Simulation summary

Q: What does PBE+U give for CdCoGaO$_{4}$ (Pnma, #62)?
A: The net magnetic moment is 0.00 μB/formula unit.

Task: estimate the r2SCAN result for La$_{3}$Al$_{2}$Ge$_{2}$ (Immm, #71).
Answer: net magnetic moment 0.00 μB/formula unit

Task: estimate the r2SCAN result for BaCr$_{2}$As$_{2}$ (I4/mmm, #139) (remark: not the ground state).
Answer: net magnetic moment 5.43 μB/formula unit

Q: What does LDA give for AlRh$_{5}$V$_{6}$O$_{24}$ (C2/m, #12)?
A: The net magnetic moment is 0.00 μB/formula unit.

Task: estimate the r²SCAN+rVV10 result for KBeAs (P4/nmm, #129).
Answer: net magnetic moment 0.00 μB/formula unit

Task: estimate the HSE06 result for fluorite-type strontium fluoride.
Answer: net magnetic moment 0.00 μB/formula unit

Task: estimate the r2SCAN result for Ce2O2Te (I4/mmm).
Answer: net magnetic moment 2.0 μB/formula unit

Q: What does HSE06+D3 give for CuSnP (Pnma, #62)?
A: The net magnetic moment is 0.00 μB/formula unit.

Task: estimate the PBEsol result for H$_{4}$MnO$_{2}$BrCl (Cm, #8) (remark: not the ground state).
Answer: net magnetic moment 5.00 μB/formula unit

Q: What does r²SCAN0 give for Er6MnAl5O18 (P21) (remark: 4f moments left out; the magnetic order is undecided)?
A: The net magnetic moment is 4.00 μB/formula unit.

Q: What does r²SCAN+rVV10 give for Ti$_{3}$PtP$_{2}$ (Imm2, #44)?
A: The net magnetic moment is 0.00 μB/formula unit.

Q: What does r2SCAN give for Ba₂PbCeO₆ (P2₁/c)?
A: The net magnetic moment is 0.00 μB/formula unit.

Q: What does BEEF-vdW give for TbIr2B2 (Fddd) (remark: other calculations of this phase find no net moment)?
A: The net magnetic moment is 5.73 μB/formula unit.

Task: estimate the RPBE result for CrVO$_{3}$ (R-3, #148) (remark: other calculations of this phase find no net moment).
Answer: net magnetic moment 1.0 μB/formula unit

Task: estimate the PBEsol+SOC result for Pt$_{3}$Ni$_{2}$Cd (P4/mmm, #123) (remark: another spin order may be lower).
Answer: net magnetic moment 1.83 μB/formula unit

Q: What does r2SCAN give for Hf3Cd2N2 (P63/mmc)?
A: The net magnetic moment is 0.00 μB/formula unit.

Q: What does r²SCAN+rVV10 give for P2S3 (C2)?
A: The net magnetic moment is 0.00 μB/formula unit.

Q: What does r2SCAN give for Mg$_{5}$PbBi$_{2}$ (P-3m1, #164)?
A: The net magnetic moment is 0.00 μB/formula unit.

Task: estimate the r2SCAN result for Ag$_{3}$ZrTe$_{4}$ (P-43m, #215).
Answer: net magnetic moment 0.00 μB/formula unit

Q: What does r2SCAN give for Pb4O7 (Fd-3m)?
A: The net magnetic moment is 0.00 μB/formula unit.

Q: What does WC give for Mn$_{3}$Co$_{2}$Ni (P4/mmm, #123) (remark: another spin order may be lower)?
A: The net magnetic moment is 12.77 μB/formula unit.

Q: What does HSEsol give for GeTe$_{2}$ (germanium ditelluride) (I-42d, #122)?
A: The net magnetic moment is 0.00 μB/formula unit.

Task: estimate the r2SCAN result for AgBiO2 (C2/c).
Answer: net magnetic moment 0.00 μB/formula unit

Task: estimate the r2SCAN result for Sm$_{3}$Au$_{3}$Sb$_{4}$ (I-43d, #220) (remark: 4f moments left out).
Answer: net magnetic moment 0.00 μB/formula unit